Computed values

| Formula | Symmetry | System | Functional | Lowest optical-branch frequency at the BZ center (negative for an imaginary mode) [1/cm] |
|---|---|---|---|---|
| silver cadmium bismuth oxide (Ag3Cd2BiO6) | C2/m, #12 | -2% equibiaxial strain in (010) | MACE-MPA-0 (machine-learned potential) | 29.95 |
| TiPS | Immm, #71 | - | DFT (PBEsol) | 174.2 |